compound  space group  functional  result
Sc$_{3}$Ag$_{2}$Zn$_{9}$  No. 71  DFT (r2SCAN)  number of 3d electrons per scandium atom in filled states 2.2; mean energy of the filled scandium 3d states measured from the Fermi level -1.64 eV; number of 4d electrons per silver atom in filled states 9.8; mean energy of the filled silver 4d states measured from the Fermi level -5.36 eV; number of 3d electrons per zinc atom in filled states 10; mean energy of the filled zinc 3d states measured from the Fermi level -7.59 eV
LaY$_{2}$MgO  No. 123  DFT (r2SCAN)  number of 2p electrons per oxygen atom in filled states 4.8; mean energy of the filled oxygen 2p states measured from the Fermi level -5.77 eV
Rb$_{3}$Tl$_{2}$Cl$_{3}$F$_{2}$  No. 139  r2SCAN+rVV10  number of 4p electrons per rubidium atom in filled states 6.0; centre of gravity of the occupied Rb 4p states with respect to the top of the valence band -9.20 eV; number of 6s electrons per thallium atom in filled states 1.8; centre of gravity of the occupied Tl 6s states with respect to the top of the valence band -2.47 eV; number of 6p electrons per thallium atom in filled states 0.5; centre of gravity of the occupied Tl 6p states with respect to the top of the valence band -2.06 eV
La$_{4}$BiSbS$_{2}$  No. 10  r2SCAN+rVV10  number of 5d electrons per lanthanum atom in filled states 2.0; number of 4f electrons per lanthanum atom in filled states 0.2; mean energy of the filled lanthanum 4f states measured from the Fermi level -2.00 eV; number of 6s electrons per bismuth atom in filled states 1.5; mean energy of the filled bismuth 6s states measured from the Fermi level -10.68 eV; number of 6p electrons per bismuth atom in filled states 3.6
LaMg$_{2}$In  No. 216  DFT (r2SCAN)  number of 5p electrons per indium atom in filled states 2.8; mean energy of the filled indium 5p states measured from the Fermi level -2.23 eV
Hf$_{2}$RhPt  No. 26  DFT (r2SCAN)  number of 5d electrons per hafnium atom in filled states 2.9; mean energy of the filled hafnium 5d states measured from the Fermi level -2.89 eV; number of 4d electrons per rhodium atom in filled states 8.3; mean energy of the filled rhodium 4d states measured from the Fermi level -3.05 eV; number of 5d electrons per platinum atom in filled states 8.8; mean energy of the filled platinum 5d states measured from the Fermi level -4.31 eV
La$_{2}$Ir$_{4}$GaP$_{3}$  No. 115  DFT (r2SCAN)  number of 4s electrons per gallium atom in filled states 1.1; mean energy of the filled gallium 4s states measured from the Fermi level -7.30 eV; number of 4p electrons per gallium atom in filled states 2.0; number of 3p electrons per phosphorus atom in filled states 3.4; mean energy of the filled phosphorus 3p states measured from the Fermi level -5.26 eV
Bi2CeRb3Te6  C2/m  r2SCAN+rVV10  number of 4p electrons per rubidium atom in filled states 6.0; centre of gravity of the occupied Rb 4p states with respect to the top of the valence band -11.74 eV; number of 5d electrons per cerium atom in filled states 1.7; number of 4f electrons per cerium atom in filled states 1.2; centre of gravity of the occupied Ce 4f states with respect to the top of the valence band -0.15 eV; number of 6s electrons per bismuth atom in filled states 2.0
Hf$_{2}$NbZn$_{6}$  No. 191  DFT (r2SCAN)  number of 5d electrons per hafnium atom in filled states 3.7; mean energy of the filled hafnium 5d states measured from the Fermi level -2.04 eV; number of 4d electrons per niobium atom in filled states 4.9; mean energy of the filled niobium 4d states measured from the Fermi level -1.79 eV; number of 3d electrons per zinc atom in filled states 9.9; mean energy of the filled zinc 3d states measured from the Fermi level -7.31 eV
high-temperature clinoenstatite (magnesium metasilicate)  -  DFT (r2SCAN)  number of 3p electrons per silicon atom in filled states 0.9; centre of gravity of the occupied Si 3p states with respect to the top of the valence band -4.42 eV; number of 2p electrons per oxygen atom in filled states 5.3; centre of gravity of the occupied O 2p states with respect to the top of the valence band -2.63 eV
zircon-type lutetium arsenate  -  DFT (r2SCAN)  number of 5d electrons per lutetium atom in filled states 1.1; centre of gravity of the occupied Lu 5d states with respect to the top of the valence band -2.81 eV; number of 4f electrons per lutetium atom in filled states 14; centre of gravity of the occupied Lu 4f states with respect to the top of the valence band -1.28 eV; number of 4s electrons per arsenic atom in filled states 0.5; centre of gravity of the occupied As 4s states with respect to the top of the valence band -8.01 eV
Mn$_{7}$Sb$_{10}$O$_{18}$Br$_{8}$  No. 2  r2SCAN+U+rVV10  number of 3d electrons per manganese atom in filled states 5.2; centre of gravity of the occupied Mn 3d states with respect to the top of the valence band -2.84 eV; number of 5s electrons per antimony atom in filled states 1.6; centre of gravity of the occupied Sb 5s states with respect to the top of the valence band -6.77 eV; number of 5p electrons per antimony atom in filled states 1.5; centre of gravity of the occupied Sb 5p states with respect to the top of the valence band -4.12 eV